HSE06 hybrid DFT run on SnGa2Te (I-42d) finished: calculated band gap = 0.6 eV
r2SCAN meta-GGA run on PdLa (Pnma) finished: interband ε2 (3 eV) = 12, interband ε2 (5 eV) = 7.9
r2SCAN meta-GGA run on In2Y6BO (Fm-3m) (remark: metallic, and in good metals electrons carry most of the heat) finished: bulk over shear modulus = 1.31, longitudinal sound speed = 5.28 km/s, transverse sound speed = 3.25 km/s, mean sound speed = 3.59 km/s, Debye temperature = 372 K, minimum lattice thermal conductivity = 0.79 W/(m K)
r²SCAN+rVV10 run on AuRb5O2Te (P4/mmm) finished: mean electron effective mass = 1.00 electron masses
r2SCAN meta-GGA run on Sr2Pt2Ge (Fdd2) finished: electrons per atom (filled shells, Pt 5d) = 9.3, band centre from the Fermi level (filled shells, Pt 5d) = -3.52 eV, electrons per atom (filled shells, Ge 4s) = 1.6, band centre from the Fermi level (filled shells, Ge 4s) = -9.14 eV, electrons per atom (filled shells, Ge 4p) = 3.4, band centre from the Fermi level (filled shells, Ge 4p) = -3.32 eV
r²SCAN shifted to the HSE06 gap run on Ba3B6O13H2 (Pc) finished: onset of direct absorption at 1 per μm = 7.08 eV, calculated onset above band gap = 0.47 eV, onset of direct absorption at 10 per μm = 7.76 eV, direct absorption at 589 nm = 0.00 per μm, efficiency of an ideal solar cell 0.5 μm thick by direct absorption = 0.0 %
r2SCAN meta-GGA run on NiPt12Ga3 (P4/mmm) finished: formation energy = -0.3 eV per atom
r²SCAN with HSE06 band edges run on Ga2CuAgSe4 (I-4), Se interstitial (Se_i) finished: unpaired electrons (charge +1) = 1, unpaired electrons (charge 0) = 0.00
r2SCAN meta-GGA run on Ti3CTe (Cmcm) finished: width of hyperbolic range = 0.00 eV, mean interband ε2 from 800 to 2500 nm = 40
r²SCAN+rVV10 run on Na3IBr2 (Immm) finished: formation energy = -1.7 eV per atom
r²SCAN+rVV10 run on Al2Sr3Sb4 (C2/c) finished: volume = 32 Å³ per atom
r2SCAN meta-GGA run on Al4PdIrNi2 (R-3m) finished: absorption of a small sphere in water (400 to 700 nm) = 24 μm²/μm³, absorption of a small sphere in water (700 to 1350 nm) = 4.7 μm²/μm³